Calculated properties

| compound | space group | method | result |
|---|---|---|---|
| cubic FeTaF6 | No. 225 | PET-OMat-S (machine-learned potential) | unit cell volume (32 atoms) 541.0 Å³; volume per atom 16.91 Å³ |
| tetragonal Hf3Bi | No. 86 | r2SCAN+rVV10 | unit-cell volume (32 atoms) 729.0 Å³ |
| galena (PbS) | Fm-3m | r2SCAN meta-GGA | volume of the conventional unit cell (Z = 4) 213.2 Å³; volume per atom 26.65 Å³ |
| scheelite LuNbO4 | No. 88 | SevenNet-l3i5 (machine-learned potential) | cell volume V (Z = 4) 291.8 Å³ |
| orthorhombic Ni3Au2AgSb2 | No. 38 | r2SCAN meta-GGA | unit cell volume (Z = 2) 271.1 Å³; volume per atom 16.94 Å³ |
| tetragonal Ti2Pd2GaSb | No. 122 | r2SCAN meta-GGA | volume of the conventional unit cell (24 atoms) 445.2 Å³ |
| monoclinic PbN3Br | No. 11 | HSE06 hybrid DFT | cell volume 187.3 Å³; number of atoms in the cell 10 |
| B2 CsCl | - | GGA-PBE | volume of the conventional unit cell 74.16 Å³; number of formula units Z 1 |
| hexagonal KGeP | No. 186 | r2SCAN+rVV10 | unit cell volume (6 atoms) 148.6 Å³; volume per atom 24.77 Å³ |
| tetragonal AuNiP | No. 129 | r2SCAN meta-GGA | volume of the conventional unit cell (Z = 2) 86.15 Å³ |
| tetragonal Cs5AuO2S | No. 123 | LAK | unit cell volume 340.3 Å³; number of formula units Z 1 |
| V2FeS4 | Pm | r2SCAN meta-GGA | cell volume V (Z = 2) 227.3 Å³ |